Simulation summary

Formula, Symmetry, System, Method, Highest long-lived on-site d-electron moment in the paramagnetic (PM) phase [μB], Instantaneous d-shell moment (maximum over sites) [μB], QP mass enhancement
W5Ta4Co, P4/mmm, on the lattice of Nb5Ta4Co, PBEsol+DMFT, 1.048, 1.694, 1.924